tetragonal Mg9 Pt2 Sr1 [I4$_{1}$/amd, no. 141]; r²SCAN; density of states at the Fermi energy 0.60 per eV per atom
ζ′-Au$_{5}$Sn; GGA-PBEsol (remark: without LO-TO splitting); top zone-centre optical mode 142 cm-1
chalcopyrite MgSnAs$_{2}$; r²SCAN; enthalpy of formation -0.41 eV/atom
monoclinic B10 Ba4 Cl1 F2 Na1 O18 [P2$_{1}$/c, no. 14]; r²SCAN; electron mass 16° off the a-axis 0.77 m_0; electron effective mass along [010] 0.85 m_0; electron effective mass along a direction 16° from the reciprocal axis c* 0.90 m_0
orthorhombic B1 Ca2 H1 N2 [Pnma, no. 62], p-type carriers; r²SCAN+SOC; highest power factor normalised by the relaxation time at 600 K 24 ×10¹⁰ W/(m K² s); highest power factor normalised by the relaxation time at 900 K 32 ×10¹⁰ W/(m K² s)
antiperovskite La$_{3}$PbC; r²SCAN; shear modulus μ 42.6 GPa; elastic modulus 105 GPa; Poisson coefficient 0.23; mass per unit volume 7.34 g/cm3; hydrostatic bulk modulus 63.7 GPa; universal elastic anisotropy (A$_{U}$) 0.12
trigonal Pt1 S2 Se2 Ti1 [P-3m1, no. 164]; HSE06+D3(BJ); min. optical phonon freq. at Γ (imag. as negative) 42.94 cm-1
Ca7H12Cl2 [P-6]; r²SCAN; shear modulus μ 37.2 GPa; elastic modulus 89.2 GPa; Poisson coefficient 0.20; mass per unit volume 2.20 g/cm3; hydrostatic bulk modulus 49.2 GPa; universal elastic anisotropy (A$_{U}$) 0.01
monoclinic C2 Cs1 Ni1 O6 [C2/c, no. 15]; r²SCAN+U; local magnetic moment on Ni 1.64 μB
ErS2 [P4/nmm]; r²SCAN; average Bader volume of Er 13.9 Å3; average Bader volume of S 21.7 Å3
rhombohedral In1 O3 Sn1 [R-3, no. 148]; r²SCAN; net spin moment 0.00 μ_B/atom
monoclinic Ga2 In1 Te3 [C2/m, no. 12], V$_{Te}$, Wyckoff position 4i (0.47, 0, 0.68); DD-RSH-CAM (remark: further charges may be stable); (2+/0) CTL above the VBM 0.20 eV; (2+/0) CTL below the CBM 1.61 eV; acceptor ionization energy (0/−) 1.30 eV; (0/−) CTL below the CBM 0.50 eV; (−/2−) CTL above the VBM 1.44 eV; (−/2−) CTL below the CBM 0.36 eV
La2HfIr4Si3 [P-4m2]; r²SCAN; occupation n_5d per Ir atom 8.0; band center ε_5d − E$_{F}$ of occupied Ir states -3.31 eV; occupation n_3p per Si atom 2.8; band center ε_3p − E$_{F}$ of occupied Si states -4.03 eV
tetragonal cobalt(II) phosphide [P-4m2, no. 115]; r²SCAN; V$_{zz}$(P) 4.07 ×10²¹ V/m²; EFG asymmetry (P) 0.27
hexagonal Ba1 Mg1 O1 Po1 [P6$_{3}$mc, no. 186]; HSE; calculated min. direct gap 2.582 eV
rhombohedral Mo3 Se8 Sn1 [R-3, no. 148]; MACE-MPA-0 (machine-learned potential); single-crystal elastic constant C44 52.65 GPa; Poisson's ratio (Hill) 0.270; polycrystalline longitudinal elastic wave velocity v$_{l}$ 4.552 km/s; polycrystalline transverse sound velocity 2.557 km/s; elastic Debye temperature θ$_{D}$ 307.0 K
xenotime thulium phosphate, electron carriers; r²SCAN+SOC; highest power factor normalised by the relaxation time at 300 K 21 ×10¹⁰ W/(m K² s); highest power factor normalised by the relaxation time at 600 K 50 ×10¹⁰ W/(m K² s); highest power factor normalised by the relaxation time at 900 K 71 ×10¹⁰ W/(m K² s)
monoclinic Nb2 Ru1 Te4 [C2/m, no. 12]; r²SCAN; imaginary part of the interband dielectric function at 0.5 eV 37; imaginary part of the interband dielectric function at 0.75 eV 29; imaginary part of the interband dielectric function at 1 eV 20; imaginary part of the interband dielectric function at 1.25 eV 16; imaginary part of the interband dielectric function at 1.5 eV 15; imaginary part of the interband dielectric function at 2 eV 14
tetragonal Bi4 Ge1 Mg2 Si1 [I-4, no. 82]; PET-OMat-S (machine-learned potential); single-crystal elastic constant C44 15.09 GPa; Poisson's ratio (Hill) 0.364; polycrystalline longitudinal elastic wave velocity v$_{l}$ 2.786 km/s; polycrystalline transverse sound velocity 1.287 km/s; elastic Debye temperature θ$_{D}$ 131.7 K
In3Ga3AlAs7 [R3m]; GGA-PBEsol; single-crystal elastic constant C44 29.52 GPa; Poisson's ratio (Hill) 0.274; Vickers hardness H$_{V}$ from an empirical formula 4.988 GPa; polycrystalline longitudinal elastic wave velocity v$_{l}$ 4.498 km/s; polycrystalline transverse sound velocity 2.511 km/s; elastic Debye temperature θ$_{D}$ 284.6 K
CaCuO2 [Cmmm]; r²SCAN (remark: has imaginary modes); most negative vibrational frequency of the lattice -53 cm-1
trigonal Ag1 B1 [P-3m1, no. 164], constrained to the PtB lattice; GGA-PBEsol; basal-plane ρλ 7.468 10⁻¹⁶ Ω m²; ρλ product along [001] 8.641 10⁻¹⁶ Ω m²
Cd5TeS4 [I-4m2]; r²SCAN+rVV10; mass per unit volume 5.08 g/cm3; E$_{compound}$ − E$_{competing}$ phases 23 meV per atom; cohesive energy E$_{c}$ 2.85 eV/atom
orthorhombic magnesium indium sulfide (013) surface [Imma, no. 74]; r²SCAN; surface energy γ 0.59 J/m²